DFT results

| Crystal | Space group | Functional | Longitudinal e_max [C m⁻²] | Effective d_33 along the optimum direction [pC/N] | max. shear d coefficient [pC/N] | Magnitude of d_h [pC/N] | Maximum longitudinal piezoelectric voltage coefficient g_33* [mV m/N] | max. coupling kt² [%] |
|---|---|---|---|---|---|---|---|---|
| Mg2CdZn2S5 | I-4m2, tetragonal | r²SCAN | 0.30 | 4.4 | 8.5 | 0.0 | 62.5 | 1.1 |